Calculated properties

r²SCAN predicts that GaAl3N4 [P-4m2, No. 115] ((001) in-plane biaxial strain of -2.4%) has a lattice strain Δd/d0 of the (001) planes of 2.476 %.
r2SCAN + spin-orbit coupling gives holes in Bi2OF4 [C2/c] a maximum S²σ/τ at 300 K of 11 ×10¹⁰ W/(m K² s), a maximum S²σ/τ at 600 K of 16 ×10¹⁰ W/(m K² s) and a maximum S²σ/τ at 900 K of 18 ×10¹⁰ W/(m K² s).